orthorhombic Ga2Al3PAs4 in Imm2, no. 44, in the unit cell of In2Al3PAs4 by GW (G0W0 from PBEsol) -> computed bandgap 1.6 eV